Computed values

compound; space group; theory; result
CuAu-ordered Ga0.5Al0.5N; -; GGA-PBE; "cell volume (4 atoms) 44.84 Å³; volume per atom 11.21 Å³"
ordered Mg0.5Cd0.5BeSe2; P3m1, No. 156; r²SCANh; "cell volume 176.1 Å³; number of atoms in the cell 8"